crystal & space group & method & plasma energy [eV] & Fermi-surface rms average of v_F [×10⁵ m/s] & product of electrical resistivity ρ and carrier mean free path λ [×10⁻¹⁶ Ω m²] & smallest intraband plasma frequency [eV] & ω_p,max [eV] & resistivity–mean free path product along the best axis [×10⁻¹⁶ Ω m²] \\
\hline
Mg5Ga5Sn & P-6m2 & r²SCAN & 4.68 & 8.06 & 20.0 & 4.18 & 4.91 & 18.8 \\